Computed values

Calculations on hexagonal V2AlC(0001)/hexagonal MoTe2(0001) with r2SCAN+rVV10 (remark: this method failed a lab check: work of separation) yield a work of separation of 1.76 J/m².
With r2SCAN+rVV10, we obtain for scheelite-type CaZnF4(101)/orthorhombic CuSbS2(001) a work of separation of 0.69 J/m², a shortest distance across of 2.29 Å and an interface dipole of 0.58 eV.
Calculations on P42/m PdS(110) on Pm-3m TlCl(110) with r2SCAN+rVV10 yield a work of separation of 0.45 J/m², a shortest distance across of 2.69 Å and an interface dipole of 0.63 eV.
Calculations on cubic NaF(100)/orthorhombic CaBr2(010) with r2SCAN+rVV10 yield a work of separation of 0.233 J/m², a shortest distance across of 2.27 Å and an interface dipole of -2.76 eV.